[r2SCAN] ZrTa6C3S6 in C2/m: atomic volume = 16 Å^3/atom